Calculated properties

- Li2FeIn2O5 (Cm): r2SCAN+U theoretical VBM–CBM gap 0.85 eV
- Ca3Sb2 (P-3m1): HSE06 theoretical minimum direct energy gap 2.01 eV, density ρ 3.54 g/cm³, E<sub>compound</sub> − E<sub>competing</sub> phases 21 meV per atom
- CsTeSe<sub>3</sub> (P2<sub>1</sub>/c): r2SCAN+rVV10 shortest Se–Se bond length 2.37 Å, shortest Te–Se distance 2.63 Å, shortest Cs–Se distance 3.62 Å
- NbSi<sub>2</sub>C<sub>3</sub> (Cm), N replacing C (next to 2 Nb and 2 Si), substitution level 1/15: PBEsol substitution energy -2.05 eV
- NpOSe (P4/nmm): r²SCAN density of states at the Fermi energy 0.058 per eV per atom
- YGa<sub>3</sub>Al<sub>2</sub> (P-3m1): PBEsol frequency of the lowest Γ-point optical mode (negative values denote imaginary frequencies) 83.41 1/cm, e-ph resistivity at 300 K (I ∥ ab) 11.69 μΩ cm, c-axis resistivity due to electron-phonon scattering at 300 K 23.71 μΩ cm, electron-phonon interaction constant lambda 0.263, electronic MFP λ<sub>e</sub> (T = 300 K) 17.47 nm
- MgTi2O4 (R3m), (10-11) surface: r²SCAN surface formation energy 1.51 J/m2
- CuMnBr<sub>6</sub> (C2/m): r2SCAN+U+rVV10 shortest Cu–Br distance 2.45 Å, shortest Mn–Br distance 2.47 Å
- Li<sub>2</sub>NdGdF<sub>8</sub> (I-4): r²SCAN spacing of the two lowest conduction bands in the spin channel of the CBM 0.00 eV, separation between the spin-up and spin-down conduction band minima 1.69 eV, hole mass 25 m_0, m*<sub>DOS</sub>,h 16 m_0, 300 K effective density of valence-band states N<sub>V</sub> 1.7e+21 cm^-3, spacing between the uppermost valence band and the next one of like spin 0.00 eV
- Gd<sub>2</sub>HfO<sub>5</sub> (Cmcm): r²SCAN mean atoms-in-molecules (AIM) charge on Gd 2.14 e, mean atoms-in-molecules (AIM) charge on Hf 2.70 e, mean atoms-in-molecules (AIM) charge on O -1.40 e
- CuVO<sub>3</sub>F (P-1), temp. 600 K: r²SCAN wavenumber below which vibrational modes carry 50% of the heat current 85 1/cm, wavenumber below which vibrational modes carry 90% of the heat current 404 1/cm
- Pd5PbSb (P4/mmm): r²SCAN ω<sub>p</sub> 4.23 eV, root-mean-square Fermi velocity 5.63 ×10⁵ m/s, λ × ρ<sub>0</sub> 16.6 ×10⁻¹⁶ Ω m², smallest intraband plasma frequency 4.05 eV, ħω_p (max) 4.58 eV, ρ × λ (best axis) 15.8 ×10⁻¹⁶ Ω m²
- CuPt-ordered GaAlAs<sub>2</sub>: Boltzmann equation in the hybrid HSE06 relative coherence contribution to the lattice thermal conductivity at 300 K (BTE, HSE06) 0.18 %, κ<sub>L</sub>,max/κ<sub>L</sub>,min at 300 K (HSE06, BTE) 1.18, phonon thermal conductivity κ<sub>ph</sub> in the direction where it is lowest, from the Boltzmann equation with HSE06 at 300 K 39.24 W/m·K, mean relative phonon linewidth at 300 K (BTE, HSE06) 0.32 %, average lattice thermal conductivity at 300 K (HSE06) 44.0 W/m·K; vs measured: Al0.5Ga0.5As (alloy, F-43m): thermal conductivity = 11 W/(m K) (alloy)
- MgHgSi<sub>2</sub>P<sub>4</sub> (I-4): r²SCAN density ρ 4.01 g/cm³, E<sub>compound</sub> − E<sub>competing</sub> phases -5 meV per atom, cohesive energy (E<sub>coh</sub>) 3.46 eV atom⁻¹
- Mo<sub>2</sub>Se<sub>5</sub> (P3): r2SCAN+rVV10 E<sub>form</sub> -0.62 eV atom⁻¹
- Ca<sub>6</sub>CuAg<sub>2</sub> (Immm): r²SCAN theoretical VBM–CBM gap 0.00 eV
- Cu<sub>2</sub>HfSeS<sub>2</sub> (C2/m): r2SCAN shifted to the HSE06 gap long-wavelength refractive index 2.89, ε<sub>∞</sub> 8.36, n at 589 nm 3.39, optical anisotropy Δn in the long-wavelength limit 0.084, birefringence (λ = 589 nm) 0.284, E<sub>onset</sub> (direct absorption, α = 1/μm) 1.93 eV
- Ti<sub>2</sub>Rh<sub>9</sub>Sn (P4/mmm): r²SCAN optical reflectivity R at 450 nm 66 %, optical reflectivity R at 550 nm 65 %, optical reflectivity R at 633 nm 67 %, optical reflectivity R at 650 nm 67 %
- Li<sub>2</sub>MgGeTe<sub>4</sub> (I-4): r²SCAN mean atomic volume 31.4 Å³ per atom
- WPt<sub>5</sub> (P-62m): r²SCAN worst-axis ρ<sub>0λ</sub> 14.4 ×10⁻¹⁶ Ω m²
- C11H11NOS2 (P-1): r2SCAN+rVV10 mean atomic volume 10.0 Å³ per atom
- NiCu2Zn (P4/mmm), (111) surface: the study of adsorption in HSE06+D4 (starting from r2SCAN's structures) energy of adsorption of hydrogen from D4-corrected HSE06 -0.79 eV
- Y<sub>2</sub>SnSi (Amm2): r²SCAN imaginary part of the dielectric constant due to interband transitions at 0.5 eV 8.9, imaginary part of the dielectric constant due to interband transitions at 0.75 eV 23, imaginary part of the dielectric constant due to interband transitions at 1 eV 23, imaginary part of the dielectric constant due to interband transitions at 1.25 eV 14, imaginary part of the dielectric constant due to interband transitions at 1.5 eV 13, imaginary part of the dielectric constant due to interband transitions at 2 eV 12
- I41/amd ZrSiO4(100) on P63mc CdS(10-10): r2SCAN+rVV10 with HSE06 band edges barrier height for holes going from the film to the substrate -3.18 eV, barrier height for electrons going from the substrate to the film 1.12 eV